Simulation summary

- MnSnTeO₆ (P3̄1c): r2SCAN+U B/G ratio 2.19, longitudinal sound velocity 5.84 km/s, transverse wave speed c_T 3.11 km/s, average speed of sound 3.48 km/s, Θ_D 449 K, theoretical minimum κ_L 1.3 W/m-K